Calculations on monoclinic Co3Pt2Rh2 (#12) with r2SCAN yield a single-crystal elastic constant C11 of 363 GPa, a single-crystal elastic constant C12 of 175 GPa, a single-crystal elastic constant C13 of 119 GPa, a single-crystal elastic constant C22 of 281 GPa, a single-crystal elastic constant C23 of 223 GPa and a single-crystal elastic constant C33 of 337 GPa.
Calculations on orthorhombic BaMg2Pd (#63) with r2SCAN yield a single-crystal elastic constant C44 of 18.4 GPa, a single-crystal elastic constant C55 of 23.3 GPa and a single-crystal elastic constant C66 of 21.2 GPa.